First-principles data

crystal & system & theory & energy relative to the P63mc (form 1) structure [meV/atom] \\
\hline
wurtzite carborundum & started as wurtzite & r²SCAN & 4.08 \\